Computed values

We ran r2SCAN with spin–orbit coupling on p-type transport in Bi₂MgCaBa (space group Cmc2₁) (remark: The undoped crystal's own electrons and holes change the coefficient by 10 μV/K or more up to 10¹⁸ per cm³ at 300 K, up to 10¹⁹ at 600 K and up to 10²⁰ at 900 K, and the second set's often at heavier doping and lower temperature too. Those values, of which some even have their sign reversed, hang on the gap, and on giving electrons and holes the same relaxation time. r2SCAN usually makes a gap too narrow. HSE06 gives these bands a gap of 0.11 eV) and found that its maximum power factor divided by relaxation time at 300 K with a Seebeck coefficient magnitude of at least 100 μV/K is 1.8 ×10¹⁰ W/(m K² s), its maximum power factor divided by relaxation time at 600 K with a Seebeck coefficient magnitude of at least 100 μV/K is 5.9 ×10¹⁰ W/(m K² s) and its maximum power factor divided by relaxation time at 900 K with a Seebeck coefficient magnitude of at least 100 μV/K is 14 ×10¹⁰ W/(m K² s). When CuCo2O4 (space group I41/amd) (element: Co) is calculated with PBEsol+U+V, the mean Hubbard parameter U from linear-response calculations is 8.46 eV, the average metal–ligand intersite Hubbard V from linear response is 1.08 eV and the PBEsol+U+V d-orbital weight at the VBM is 12 %. When the (0001) surface of InGaS3 (space group P61) is calculated with r2SCAN+rVV10 (remark: may be polar), the surface energy σ is 0.7 J m-2. When Dy₂O₃ (110) covered by NdMg₂ (110) is calculated with r2SCAN+rVV10, the shortest distance across the interface is 2.00 angstrom and the interface dipole is 1.83 eV.